With DFT (r2SCAN), we obtain for tetragonal KNaEuTaO5 [No. 129] a NN Ta–O separation of 1.84 Å, a NN Na–O separation of 2.28 Å, a NN Eu–O separation of 2.45 Å and a NN K–O separation of 2.86 Å.
Calculations on AuIn5Te8 [C2] with r2SCAN+rVV10 yield a NN Au–Te separation of 2.73 Å and a NN In–Te separation of 2.77 Å.